DFT results

Crystal	Space group	Method	Remark	Result
hcp Ni	-	DFT (PBE)	-	unit-cell volume 21.82 Å³; number of atoms in the cell 2; volume per atom 10.91 Å³
Nb6EuK2Cl18	#148	DFT (r2SCAN)	-	unit cell volume (hexagonal axes, 81 atoms) 1983 Å³
Pb2CaLi	#216	DFT (PBEsol)	-	cell volume (Z = 4) 440.7 Å³
α-AlTi3C2	-	MACE-MPA-0 (machine-learned potential)	-	volume of the conventional unit cell (12 atoms) 152.4 Å³; volume per atom 12.70 Å³
NaHSe	#129	PET-OMAD-S+D3(BJ) (machine-learned potential)	-	unit-cell volume 113.3 Å³; number of formula units Z 2
Ru2GeSi	#123	DFT (PBE)	-	unit-cell volume (4 atoms) 53.41 Å³
TaZnN2	#160	DFT (r2SCAN)	-	volume of the unit cell (hexagonal axes) 2981 Å³; number of atoms in the cell 240
PtCo2Ni	P3m1	EAM (force field)	-	volume of the conventional unit cell (4 atoms) 47.50 Å³
AlB2-type NbB2	#191	DFT (PBEsol)	-	volume of the conventional unit cell (Z = 1) 27.29 Å³
TiSr2Ba2GeS8	#6	DFT (PBEsol)	-	volume of the conventional unit cell 363.3 Å³; number of formula units Z 1; volume per atom 25.95 Å³
GaB2As3	#44	PET-MAD-S 1.6+D3(BJ) (machine-learned potential)	-	unit cell volume (Z = 2) 192.5 Å³
ZnAlPTe	R3m	hybrid DFT (HSE06)	-	volume of the conventional unit cell (hexagonal axes) 290.4 Å³; number of atoms in the cell 12; volume per atom 24.20 Å³
wurtzite InN	#186	DFT (LDA)	-	conventional cell volume 59.83 Å³; number of atoms in the cell 4
isoferroplatinum (FePt3)	-	SevenNet-0 (machine-learned potential)	not the ground state	unit cell volume 58.49 Å³; number of formula units Z 1
TlFeHfS3	Cmcm	DFT (r2SCAN)	-	conventional cell volume (Z = 4) 517.9 Å³; volume per atom 21.58 Å³
MnPdNi4	P-1	DFT (PBEsol)	-	unit cell volume 69.21 Å³; number of formula units Z 1; volume per atom 11.53 Å³
GaIn3Co8Fe4	#221	DFT (r2SCAN)	-	unit cell volume 203.3 Å³; number of formula units Z 1
OsRu2P12	#1	DFT (PBEsol)	-	unit cell volume (15 atoms) 230.6 Å³; volume per atom 15.37 Å³
NbBaKO4	#12	DFT (r2SCAN)	-	unit cell volume (Z = 4) 514.6 Å³
Hg2Sr	#65	hybrid DFT (HSE06)	doubtful: the cell's symmetry or starting geometry may have kept it from a lower structure	cell volume V 176.2 Å³; number of formula units Z 2; volume per atom 29.37 Å³
HfRuSi	P-62m	DFT (PBEsol)	-	unit cell volume (Z = 3) 138.1 Å³
ZnPt3Ni	#12	DFT (r2SCAN)	-	unit-cell volume (Z = 4) 281.8 Å³; volume per atom 14.09 Å³
MoWSe4	#187	PBE+D3(BJ)	-	cell volume V 118.9 Å³; number of atoms in the cell 6
PdNbGe	#107	AM05	-	cell volume V 92.49 Å³; number of atoms in the cell 6
TlNa3	#223	DFT (r2SCAN)	-	conventional cell volume 236.8 Å³; number of atoms in the cell 8; volume per atom 29.60 Å³
NbYb2TmO6	#14	DFT (PBE)	-	volume of the unit cell (20 atoms) 261.8 Å³
SnNb2C MAX phase	#194	HSE06+D3	-	volume of the conventional unit cell 119.9 Å³; number of atoms in the cell 8
AlGa4NP4	R3m	DFT (r2SCAN)	-	unit cell volume (hexagonal axes, 30 atoms) 546.9 Å³; volume per atom 18.23 Å³
BaHfB2O6	#167	DFT (r2SCAN)	-	unit cell volume (hexagonal axes, Z = 6) 780.0 Å³
monoclinic CoGe	C2/m	DFT (r2SCAN)	-	unit cell volume 207.2 Å³; number of formula units Z 8
TaSb2	#12	DFT (LDA)	-	unit cell volume (Z = 4) 260.1 Å³; volume per atom 21.68 Å³
Zn3Au2CuPd6	#65	DFT (r2SCAN)	-	unit-cell volume (Z = 2) 350.8 Å³